DFT results

Zn3(BO3)(PO4) (space group Cm)
functional: r2SCAN
remark: signs depend on the cell's orientation
Pockels coefficient (r21): 0.32 pm/V
Pockels coefficient (r42): 0.25 pm/V
Pockels coefficient (r13): -0.08 pm/V
Pockels coefficient (r51): 0.04 pm/V

C2H5LiS (space group P21/c), valence-band holes
functional: r²SCAN + spin-orbit coupling
Seebeck coefficient at 300 K (doping 1e+18 per cm³): 753 μV/K
Seebeck coefficient at 300 K (doping 1e+19 per cm³): 554 μV/K
Seebeck coefficient at 300 K (doping 1e+20 per cm³): 356 μV/K
Seebeck coefficient at 300 K (doping 1e+21 per cm³): 158 μV/K

Ca3Mn2O6(001) surface (space group I4/mmm), outermost layer O, subsurface Ca
functional: r²SCAN+U
calculated gap at face: 1.02 eV

Hf2Zn2Al (space group Cmmm)
functional: r2SCAN
electrons per atom (filled shells, Hf 5d): 3.5
band centre from the Fermi level (filled shells, Hf 5d): -1.94 eV
electrons per atom (filled shells, Zn 3d): 9.9
band centre from the Fermi level (filled shells, Zn 3d): -7.40 eV
electrons per atom (filled shells, Al 3p): 2.6
band centre from the Fermi level (filled shells, Al 3p): -2.86 eV

SmSI (space group R-3m)
functional: r²SCAN+rVV10
mean phonon frequency (Sm): 107 cm-1
mean phonon frequency (S): 249 cm-1
mean phonon frequency (I): 74 cm-1

Cr2SnTeO8 (space group Cmmm)
functional: r²SCAN+U
net magnetic moment: 0.00 μB/atom

Fr2Te (space group Fm-3m)
functional: r²SCAN+rVV10
volume: 60.8 Å³/atom

ThSe3 (space group P21/m), at a temperature of 600 K
functional: r²SCAN+rVV10
median free path (heat carriers): 16 nm
median speed (heat carriers): 1.4 km/s
median lifetime (heat carriers): 9.7 ps